Computed values

crystal	space group	functional	result
MgAgCl3	R-3	DFT-r2SCAN	unit cell volume (hexagonal axes) 669.7 Å³; number of atoms in the cell 30
zinc-blende BeS	F-43m	DFT-PBE	unit cell volume 116.6 Å³; number of formula units Z 4
Zr6IrBiSb	P-62m	DFT-PBEsol	unit cell volume (Z = 2) 388.8 Å³; volume per atom 21.60 Å³
Ba3Os2O9	R3m	DFT-PBE	unit cell volume (hexagonal axes) 640.5 Å³; number of formula units Z 3
Sr24Hf3MoO32	P4/mmm	DFT-r2SCAN	unit cell volume (Z = 1) 1036 Å³
Mg2Ru5AlB2	P4/mbm	DFT-r2SCAN	unit cell volume 255.6 Å³; number of formula units Z 2
Ga4AlP5	Imm2	DFT-PBEsol	unit cell volume (20 atoms) 403.6 Å³; volume per atom 20.18 Å³
Hg2Pt2Ga	Immm	PET-OMat-S (machine-learned potential)	unit cell volume 194.9 Å³; number of atoms in the cell 10
Ca4TeSI2	P2/m	DFT-r2SCAN	unit cell volume (8 atoms) 241.1 Å³
Ag2CaGe	Fm-3m	HSEsol	unit cell volume (Z = 4) 308.3 Å³
Pt2NiCo3	C2/m	r²SCAN+rVV10	unit cell volume (12 atoms) 148.4 Å³
β-Ga2O3	C2/m	PET-MAD (a learned potential that was trained on r²SCAN), at its own relaxed structure and not DFT's	unit cell volume (Z = 4) 210.0 Å³
Cu2ZnSiSe2Te2	C2	DFT-r2SCAN	unit cell volume 380.1 Å³; number of atoms in the cell 16
WAs	I4_1md	LDA+SOC	unit cell volume (Z = 4) 125.6 Å³; volume per atom 15.70 Å³
A7 elemental antimony	-	DFT (LDA)	unit cell volume (hexagonal axes, 6 atoms) 180.9 Å³
CaHg3STe3	Amm2	N12	unit cell volume (16 atoms) 556.7 Å³; volume per atom 34.79 Å³
TaNbS	P4/nmm	r²SCAN+rVV10	unit cell volume (Z = 2) 101.3 Å³
metacinnabar (mercury(II) sulfide)	-	DFT-r2SCAN	unit cell volume (8 atoms) 208.4 Å³
Y3NiPt2	P21/m	DFT-r2SCAN	unit cell volume (Z = 2) 258.0 Å³; volume per atom 21.50 Å³
Lu2BC2	I4/mmm	DFT-r2SCAN	unit cell volume 132.2 Å³; number of atoms in the cell 10
La2GaSi2Ge	P-6m2	DFT-PBEsol	unit cell volume 130.9 Å³; number of formula units Z 1; volume per atom 21.82 Å³
Mn2TaO6	P4_2nm	DFT-r2SCAN	unit cell volume (18 atoms) 187.2 Å³
W2B3	Cmcm	DFT-r2SCAN	unit cell volume 187.6 Å³; number of atoms in the cell 20
V2Pt3SSe9	P3m1	PBE+D3(BJ)	unit cell volume 297.1 Å³; number of atoms in the cell 15; volume per atom 19.81 Å³